{"formula": "Na2SrIn2O5", "sg": "C2/m, monoclinic", "xc": "r2SCAN", "cell volume V (Z = 4) [Å³]": 534.8}
{"formula": "Cu2TlSe2", "sg": "I4/mmm", "xc": "PBEsol", "cell volume V (10 atoms) [Å³]": 201.8}
{"formula": "Ca(SH)2", "sg": "Pnnm", "xc": "r2SCAN", "cell volume V [Å³]": 195.4, "number of formula units Z": 2}
{"formula": "zinc-blende GaAs", "sg": "F-43m", "xc": "PET-MAD-S 1.6+D3(BJ) (machine-learned potential)", "cell volume V (Z = 4) [Å³]": 179.6}
{"formula": "Zn3GeO4", "sg": "Cm, monoclinic", "xc": "PET-OMat-S (machine-learned potential)", "cell volume V (16 atoms) [Å³]": 215.8}
{"formula": "Ca3PbF8", "sg": "Pm-3m, cubic", "xc": "PBEsol+D3", "cell volume V [Å³]": 168.9, "number of atoms in the cell": 12, "volume per atom [Å³]": 14.07}
{"formula": "MgRh2Sn", "sg": "Fm-3m", "xc": "r2SCAN", "cell volume V [Å³]": 248.2, "number of formula units Z": 4, "volume per atom [Å³]": 15.51}
{"formula": "LaI3 (lanthanum triiodide)", "sg": "Cmcm, orthorhombic", "xc": "rev-vdW-DF2", "cell volume V (Z = 4) [Å³]": 634.0, "volume per atom [Å³]": 39.62}
{"formula": "ScAl2P3", "sg": "P-6m2, hexagonal", "xc": "PBEsol", "cell volume V (Z = 1) [Å³]": 100.4}
{"formula": "Sc2In3B3N8", "sg": "Pm, monoclinic", "xc": "PBEsol", "cell volume V [Å³]": 179.1, "number of formula units Z": 1}
{"formula": "MnNi2Si", "sg": "Fm-3m", "xc": "PBE", "cell volume V (16 atoms) [Å³]": 185.2, "volume per atom [Å³]": 11.58}
{"formula": "Ru (ruthenium metal)", "sg": "Im-3m, cubic", "xc": "r2SCAN", "cell volume V [Å³]": 27.86, "number of atoms in the cell": 2}
{"formula": "1T-tantalum ditelluride", "sg": "P-3m1, trigonal", "xc": "SCAN+rVV10", "cell volume V [Å³]": 81.01, "number of atoms in the cell": 3, "volume per atom [Å³]": 27.00}
{"formula": "TbOI", "sg": "P4/nmm", "xc": "r2SCAN+rVV10", "cell volume V (Z = 2) [Å³]": 141.9}
{"formula": "CSi3", "sg": "P2_1/m, monoclinic", "xc": "r2SCAN", "cell volume V [Å³]": 123.8, "number of atoms in the cell": 8}
{"formula": "wurtzite cadmium telluride", "sg": "P6_3mc, hexagonal", "xc": "Stillinger-Weber (force field)", "cell volume V (Z = 2) [Å³]": 136.0}
{"formula": "K2CdGeSe4", "sg": "I-42m, tetragonal", "xc": "optB88-vdW", "cell volume V (Z = 2) [Å³]": 441.7}
{"formula": "Nb3Fe8Al", "sg": "P3m1, trigonal", "xc": "r2SCAN", "cell volume V [Å³]": 160.4, "number of atoms in the cell": 12}
{"formula": "Cd5Te4S", "sg": "R3m", "xc": "r2SCAN+rVV10", "cell volume V (hexagonal axes, 30 atoms) [Å³]": 976.8, "volume per atom [Å³]": 32.56}
{"formula": "HfZrSn2O8", "sg": "Pmmm, orthorhombic", "xc": "r2SCAN", "cell volume V [Å³]": 149.1, "number of atoms in the cell": 12}
{"formula": "K2MoOF5", "sg": "I4mm, tetragonal", "xc": "r2SCAN", "remark": "doubtful: two programs disagree under PBEsol", "cell volume V (18 atoms) [Å³]": 294.5, "volume per atom [Å³]": 16.36}
{"formula": "BaPdZn2", "sg": "R-3m, rhombohedral", "xc": "r2SCAN", "cell volume V (hexagonal axes, Z = 3) [Å³]": 289.6, "volume per atom [Å³]": 24.13}
{"formula": "NdNi4Si", "sg": "Cmmm, orthorhombic", "xc": "r2SCAN", "cell volume V [Å³]": 165.8, "number of formula units Z": 2, "volume per atom [Å³]": 13.82}
{"formula": "Mg2ScPd3", "sg": "P4/mmm", "xc": "r2SCAN", "cell volume V (6 atoms) [Å³]": 99.10}